First-principles data

With PBE, we obtain for BeH2F4 (I-42d, no. 122) a volumetric mass density of 1.34 g/cm³, an energy relative to competing phases of -14 meV atom⁻¹ and a cohesive energy Ec of 4.12 eV atom⁻¹.
Calculations on CuNiF5 (Cc) with r2SCAN+U yield a volumetric mass density of 4.74 g/cm³ and an energy relative to competing phases of 57 meV atom⁻¹.